Computed values

G0W0 from r2SCAN run on rhombohedral InCdSbTe [R3m, no. 160], start: r²SCAN, carriers: holes finished: G0W0 hole effective mass along the lightest direction = 0.17 m₀, maximum directional hole effective mass (G₀W₀) = 0.87 m₀, assured DOS mass md* for holes from G₀W₀ = 0.27 m₀, G0W0 Fermi surface complexity factor for holes = 1.2, assured Fermi surface complexity factor for holes from G0W0 = 1.2